FeTe (No. 67) by r2SCAN+rVV10 → constant-volume heat capacity at 50 K 18.4 J/(mol K), constant-volume heat capacity at 100 K 34.2 J/(mol K), constant-volume heat capacity at 200 K 44.8 J/(mol K), constant-volume heat capacity at 298 K 47.4 J/(mol K), constant-volume heat capacity at 600 K 49.2 J/(mol K), constant-volume heat capacity at 1000 K 49.6 J/(mol K)
NbO (No. 221) by PBEsol+DMFT → linear specific heat coefficient γ 2.564 mJ/(mol K²) [measured: Sommerfeld coefficient = 2.48 mJ/(mol K²) (ordered defect NaCl)]
SrCa(CO3)2 (Pmc21) by r2SCAN → phonon entropy at 50 K 13 J/(mol K), phonon entropy at 100 K 52 J/(mol K), phonon entropy at 200 K 128 J/(mol K), phonon entropy at 298 K 187 J/(mol K), phonon entropy at 600 K 317 J/(mol K), phonon entropy at 1000 K 429 J/(mol K)
BaPt2Bi2 (I4/mmm) by r2SCAN+rVV10 → energy above the ground-state hull 75 meV per atom, cohesive energy 4.53 eV/atom, Fermi-level density of states 0.45 per eV per atom, bare electronic specific heat coefficient γ 5.30 mJ/(mol K²), mass density 12.03 g/cc, formation energy per atom including spin-orbit coupling -0.551 eV/atom